Formula & Space group & Method & Lowest ω_opt(Γ) (< 0 if imaginary) [cm^-1] \\
\hline
CaSnSr & F-43m, cubic & PBEsol & 120.4 \\